Simulation summary

[DFT-r2SCAN] β-K2SO4-type dicesium zinc tetrachloride: unit cell volume (28 atoms) = 941.1 Å³
[DFT-r2SCAN] HoTl3 in Pm-3m: unit cell volume (4 atoms) = 104.4 Å³